{"formula": "NV defect in diamond (charge state −1, back Ge) with strain components (−0.4, +0.6, −0.5) in percent", "xc": "r²SCAN energies of spin-polarised determinants", "E_singlet − E_triplet [eV]": 0.21}
{"formula": "3C-SiC:NV⁻ (2.1% C-13, 2.4% Si-29) with one back Sn at an applied strain of (0, 0, +1)%", "xc": "r²SCAN broken-symmetry total energies", "E_singlet − E_triplet [eV]": 0.16}